1. Cu-Pt-Ni-Al compound Cu₂PtNiAl₄ (Imma, No. 74): r²SCAN+rVV10 energy of formation -0.55 eV per atom
2. Mn₂S₃ (manganese(III) sulfide) (R3̄c, No. 167), at a pressure of 6 GPa: DFT (LDA) density of states within about 0.2 eV of the Fermi level 0.765 states/eV per atom, largest spin moment on one atom 1.496 μB
3. nickel niobium germanide (NiNbGe₂) (P4/nmm, No. 129), NM calculation: DFT (r2SCAN) (remark: doubtful: the average over energy may be far from the value at the Fermi level itself, and can even change the other way) density of states within about 0.4 eV of the Fermi level 0.592 states/eV per atom
4. zirconium tantalum oxide (ZrTaO₄) (P2₁/c, No. 14), (1 1 1̄) face, terminated by O over ZrTaO₂: DFT (r2SCAN) work function 3.58 eV